HoP (space group Fm-3m) was studied in r2SCAN, where its ħω_p (intraband, unscreened) equals 2.04 eV, its energy of the lowest-lying plasmon equals 11.59 eV, its solar-weighted absorptance of an optically thick sample equals 63 %, its T_vis of a 10 nm film equals 42 % and its avg. Im ε_inter for λ from 800 to 2500 nm equals 7.2.
Sc2CoIr (space group P4/mmm) was studied in r2SCAN, where its ħω_p (intraband, unscreened) equals 4.00 eV, its smallest eigenvalue of the unscreened plasma frequency tensor equals 3.61 eV, its energy of the lowest-lying plasmon equals 13.45 eV, its solar-weighted absorptance of an optically thick sample equals 46 %, its T_vis of a 10 nm film equals 31 % and its hyperbolic bandwidth equals 0.00 eV.
Pd₃RhSi₄ (space group Pm) was studied in r2SCAN, where its ħω_p (intraband, unscreened) equals 4.63 eV, its smallest eigenvalue of the unscreened plasma frequency tensor equals 3.38 eV, its energy of the lowest-lying plasmon equals 20.16 eV, its solar-weighted absorptance of an optically thick sample equals 50 %, its T_vis of a 10 nm film equals 27 % and its hyperbolic bandwidth equals 0.00 eV.
Within r2SCAN, LaNi3GaB (space group P6/mmm) is found to have a ħω_p (intraband, unscreened) of 4.12 eV, a smallest eigenvalue of the unscreened plasma frequency tensor of 3.14 eV, an energy of the lowest-lying plasmon of 14.23 eV, a solar-weighted absorptance of an optically thick sample of 45 %, a T_vis of a 10 nm film of 27 % and a hyperbolic bandwidth of 0.00 eV.
Within r2SCAN, Pt₇YGe₂ (space group I4/mmm) is found to have a ħω_p (intraband, unscreened) of 4.26 eV, a smallest eigenvalue of the unscreened plasma frequency tensor of 3.77 eV, an energy of the lowest-lying plasmon of 18.94 eV, a solar-weighted absorptance of an optically thick sample of 43 %, a T_vis of a 10 nm film of 18 % and a hyperbolic bandwidth of 0.00 eV.
AlZn₂Ag (space group R-3m) was studied in r2SCAN, where its ħω_p (intraband, unscreened) equals 8.27 eV, its smallest eigenvalue of the unscreened plasma frequency tensor equals 7.50 eV, its energy of the lowest-lying plasmon equals 11.21 eV, its plasmonic FOM (−Re ε/Im ε) at 633 nm equals 1.2, its solar-weighted absorptance of an optically thick sample equals 18 % and its T_vis of a 10 nm film equals 14 %.
Within r2SCAN, Au₅Cu₄Mn (space group P4/mmm) is found to have a ħω_p (intraband, unscreened) of 7.83 eV, a smallest eigenvalue of the unscreened plasma frequency tensor of 7.74 eV, a plasmonic FOM (−Re ε/Im ε) at 633 nm of 1.4, a solar-weighted absorptance of an optically thick sample of 22 %, a T_vis of a 10 nm film of 40 % and a hyperbolic bandwidth of 0.00 eV.
ordered Ta₀.₅Nb₀.₅Al₃ (space group P4/mmm) was studied in r2SCAN, where its ħω_p (intraband, unscreened) equals 1.76 eV, its smallest eigenvalue of the unscreened plasma frequency tensor equals 1.68 eV, its energy of the lowest-lying plasmon equals 18.13 eV, its solar-weighted absorptance of an optically thick sample equals 48 %, its T_vis of a 10 nm film equals 16 % and its hyperbolic bandwidth equals 0.00 eV.
Within r2SCAN, LuIn3 (space group Pm-3m) is found to have a ħω_p (intraband, unscreened) of 6.69 eV, an energy of the lowest-lying plasmon of 12.35 eV, a plasmonic FOM (−Re ε/Im ε) at 633 nm of 0.55, a solar-weighted absorptance of an optically thick sample of 27 %, a T_vis of a 10 nm film of 16 % and an avg. Im ε_inter for λ from 800 to 2500 nm of 42.
MoTiGe₄ (space group C2/m) was studied in r2SCAN, where its ħω_p (intraband, unscreened) equals 4.68 eV, its smallest eigenvalue of the unscreened plasma frequency tensor equals 3.58 eV, its energy of the lowest-lying plasmon equals 19.27 eV, its solar-weighted absorptance of an optically thick sample equals 43 %, its T_vis of a 10 nm film equals 18 % and its hyperbolic bandwidth equals 0.00 eV.
Within r2SCAN, AlNi₄Si₃ (space group R3) is found to have a ħω_p (intraband, unscreened) of 3.12 eV, an energy of the lowest-lying plasmon of 20.86 eV, a solar-weighted absorptance of an optically thick sample of 45 %, a T_vis of a 10 nm film of 18 %, a hyperbolic bandwidth of 0.00 eV and an avg. Im ε_inter for λ from 800 to 2500 nm of 32.
Within r2SCAN, AlPdCe (space group P-62m) is found to have a ħω_p (intraband, unscreened) of 2.63 eV, a smallest eigenvalue of the unscreened plasma frequency tensor of 2.23 eV, an energy of the lowest-lying plasmon of 13.53 eV, a plasmonic FOM (−Re ε/Im ε) at 633 nm of 0.13, a solar-weighted absorptance of an optically thick sample of 43 % and a T_vis of a 10 nm film of 28 %.
Within r2SCAN, Ga₂YSb (space group P4/mmm) is found to have a ħω_p (intraband, unscreened) of 5.62 eV, a smallest eigenvalue of the unscreened plasma frequency tensor of 5.49 eV, an energy of the lowest-lying plasmon of 14.40 eV, a plasmonic FOM (−Re ε/Im ε) at 633 nm of 0.52, a solar-weighted absorptance of an optically thick sample of 27 % and a T_vis of a 10 nm film of 15 %.
Within r2SCAN, PtMo₄Nb₅ (space group P4/mmm) is found to have a ħω_p (intraband, unscreened) of 4.70 eV, a smallest eigenvalue of the unscreened plasma frequency tensor of 4.54 eV, an energy of the lowest-lying plasmon of 11.18 eV, a plasmonic FOM (−Re ε/Im ε) at 633 nm of 0.30, a solar-weighted absorptance of an optically thick sample of 33 % and a T_vis of a 10 nm film of 17 %.
Within r2SCAN, Pt2SbS4 (space group I41/a) is found to have a ħω_p (intraband, unscreened) of 1.73 eV, a smallest eigenvalue of the unscreened plasma frequency tensor of 0.90 eV, an energy of the lowest-lying plasmon of 20.97 eV, a solar-weighted absorptance of an optically thick sample of 61 %, a T_vis of a 10 nm film of 34 % and a hyperbolic bandwidth of 0.00 eV.
Sn₃AlZr₁₂ (space group P4/mmm) was studied in r2SCAN, where its ħω_p (intraband, unscreened) equals 3.14 eV, its smallest eigenvalue of the unscreened plasma frequency tensor equals 2.78 eV, its energy of the lowest-lying plasmon equals 16.02 eV, its plasmonic FOM (−Re ε/Im ε) at 633 nm equals 0.12, its solar-weighted absorptance of an optically thick sample equals 39 % and its T_vis of a 10 nm film equals 24 %.
Within r2SCAN, PdRuYLa (space group F-43m) is found to have a ħω_p (intraband, unscreened) of 3.57 eV, an energy of the lowest-lying plasmon of 10.28 eV, a plasmonic FOM (−Re ε/Im ε) at 633 nm of 0.20, a solar-weighted absorptance of an optically thick sample of 41 %, a T_vis of a 10 nm film of 28 % and an avg. Im ε_inter for λ from 800 to 2500 nm of 43.
Al₄PtIrSc₂ (space group Amm2) was studied in r2SCAN, where its ħω_p (intraband, unscreened) equals 4.15 eV, its smallest eigenvalue of the unscreened plasma frequency tensor equals 3.60 eV, its energy of the lowest-lying plasmon equals 16.90 eV, its plasmonic FOM (−Re ε/Im ε) at 633 nm equals 0.14, its solar-weighted absorptance of an optically thick sample equals 43 % and its T_vis of a 10 nm film equals 28 %.
Within r2SCAN, Mg4Pd3In8 (space group P-4m2) is found to have a ħω_p (intraband, unscreened) of 6.13 eV, a smallest eigenvalue of the unscreened plasma frequency tensor of 5.46 eV, an energy of the lowest-lying plasmon of 11.08 eV, a plasmonic FOM (−Re ε/Im ε) at 633 nm of 2.0, a solar-weighted absorptance of an optically thick sample of 15 % and a T_vis of a 10 nm film of 22 %.
YCu2As2O4Te2 (space group C2/m) was studied in r2SCAN, where its ħω_p (intraband, unscreened) equals 2.10 eV, its smallest eigenvalue of the unscreened plasma frequency tensor equals 0.12 eV, its energy of the lowest-lying plasmon equals 1.18 eV, its width of the transparency window above the plasmon equals 0.00 eV and its solar-weighted absorptance of an optically thick sample equals 68 %.
IrNiFeTa (space group Pmmm) was studied in r2SCAN, where its ħω_p (intraband, unscreened) equals 4.05 eV, its smallest eigenvalue of the unscreened plasma frequency tensor equals 3.97 eV, its energy of the lowest-lying plasmon equals 15.97 eV, its solar-weighted absorptance of an optically thick sample equals 41 %, its T_vis of a 10 nm film equals 9 % and its hyperbolic bandwidth equals 0.00 eV.
Within r2SCAN, delta-InNi (space group Pm-3m) is found to have a ħω_p (intraband, unscreened) of 6.98 eV, an energy of the lowest-lying plasmon of 12.29 eV, a solar-weighted absorptance of an optically thick sample of 42 %, a T_vis of a 10 nm film of 33 % and an avg. Im ε_inter for λ from 800 to 2500 nm of 2.8.
Ca3ScIn4 (space group P4/mmm) was studied in r2SCAN, where its ħω_p (intraband, unscreened) equals 4.69 eV, its smallest eigenvalue of the unscreened plasma frequency tensor equals 3.98 eV, its energy of the lowest-lying plasmon equals 11.55 eV, its plasmonic FOM (−Re ε/Im ε) at 633 nm equals 0.32, its solar-weighted absorptance of an optically thick sample equals 38 % and its T_vis of a 10 nm film equals 27 %.
Pd₁₁SrSi (space group C2/m) was studied in r2SCAN, where its ħω_p (intraband, unscreened) equals 3.18 eV, its smallest eigenvalue of the unscreened plasma frequency tensor equals 2.61 eV, its plasmonic FOM (−Re ε/Im ε) at 633 nm equals 0.27, its solar-weighted absorptance of an optically thick sample equals 37 %, its T_vis of a 10 nm film equals 25 % and its hyperbolic bandwidth equals 0.00 eV.